Na2Zn3F8 (space group C2/m); r2SCAN; elastic stiffness C11 78.8 GPa; elastic stiffness C12 32.3 GPa; elastic stiffness C13 39.8 GPa; elastic stiffness C22 101 GPa; elastic stiffness C23 48.6 GPa; elastic stiffness C33 89.8 GPa
CoNi2Ir (space group Pmm2); r2SCAN; unscreened plasma energy of the conduction electrons 5.28 eV; smallest eigenvalue of the unscreened plasma frequency tensor 4.64 eV; energy of the lowest plasmon mode 22.34 eV; negative of the ratio of the real to the imaginary part of the permittivity at 633 nm 0.33; solar absorptivity of the opaque material 30 %; daylight transmission at 10 nm thickness 12 %